Calculated properties

At the r²SCAN level, hexagonal Hf4AuPN2 [P-6m2, no. 187] shows a wavelength (dip in reflectance) of 390 nm and a reflectance (dip in reflectance) of 38 %.

According to r²SCAN, orthorhombic CuSi3P4 [Fmm2, no. 42] has a wavelength (dip in reflectance) of 690 nm and a reflectance (dip in reflectance) of 26 %.

At the r²SCAN level, Mg2RhGe2 [C2/m] shows a wavelength (dip in reflectance) of 520 nm and a reflectance (dip in reflectance) of 46 %.

According to r²SCAN, orthorhombic Sc-Ir-Zn compound Sc5Ir6Zn [Immm, no. 71] has a wavelength (dip in reflectance) of 400 nm and a reflectance (dip in reflectance) of 33 %.

According to r2SCAN+rVV10, Sn2SbSe [P4/mmm] has a wavelength (dip in reflectance) of 570 nm and a reflectance (dip in reflectance) of 69 %.

According to r²SCAN, NiGa2 [I4/mmm] has a wavelength (dip in reflectance) of 480 nm and a reflectance (dip in reflectance) of 47 %.

At the r²SCAN level, BaSr2CaPt [P4/mmm] shows a wavelength (dip in reflectance) of 420 nm and a reflectance (dip in reflectance) of 34 %.

According to r²SCAN, orthorhombic Y7Ge3N2 [Cmmm, no. 65] has a wavelength (dip in reflectance) of 580 nm and a reflectance (dip in reflectance) of 38 %.